First-principles data

wurtzite AlN (P63mc) | rVV10 | energy of formation: -1.5 eV per atom [expt.: formation enthalpy = -318.4 kJ/mol (wurtzite, 300 K)]
Ca4ZnIn (C2/c) | r2SCAN meta-GGA | reflectance (450 nm): 55 % | reflectance (550 nm): 68 % | reflectance (633 nm): 70 % | reflectance (650 nm): 70 %
Li2YInS4 (lithium yttrium indium sulfide) (P2/m) | r2SCAN meta-GGA | energy of formation: -1.6 eV per atom
BaRhAs (barium rhodium arsenide) (P2_13) | r²SCAN+rVV10 | unscreened plasma energy of free electrons: 2.23 eV | lowest plasmon: 10.95 eV | sunlight absorbed by an opaque piece: 52 % | daylight through a 10 nm film: 28 % | mean interband ε2 from 800 to 2500 nm: 23
Ge5C3 (I-42m) | GFN1-xTB (tight binding) | volume: 15 Å³ per atom
Rb2FeIF6 (I4/mmm) | r²SCAN+U | energy above hull: 173 meV/atom | density: 3.73 g/cm³ | formation energy with spin-orbit coupling: -2.369 eV/atom
V2CS (R-3m), neutral V vacancy, 28-atom cell | HSE06 hybrid DFT | density of states within about 0.4 eV of the Fermi level: 0.338 states/eV per atom
CaBi2O6 (calcium bismuth oxide) (P4_2/mnm), for T = 300 K | r2SCAN meta-GGA | lattice thermal conductivity (a): 9.0 W/(m K) | lattice thermal conductivity (b): 9.0 W/(m K) | lattice thermal conductivity (c): 8.4 W/(m K)
Tc2O7 (Pbca) | r²SCAN+rVV10 | nearest neighbours (Tc–O): 1.67 Å
Rb2Ba2UO6 (rubidium barium uranium oxide) (C2/m) | r²SCAN shifted to the HSE06 gap+SOC | refractive index at 589 nm (perpendicular to the ab plane): 1.74 | refractive index at 589 nm (along a): 1.81 | refractive index at 589 nm (along b): 1.83
Ti3Co2Sn3 (P-62m) | r2SCAN meta-GGA | unscreened plasma energy of free electrons: 2.47 eV | least unscreened plasma energy over polarisations: 2.37 eV | lowest plasmon: 16.32 eV | sunlight absorbed by an opaque piece: 44 % | daylight through a 10 nm film: 20 % | width of hyperbolic range: 0.00 eV
Zn2SnSiP4 (I-4), excess electron self-trapped as a small polaron | r2SCAN meta-GGA (remark: no self-trapped carrier was found) | trapping energy: 0.00 eV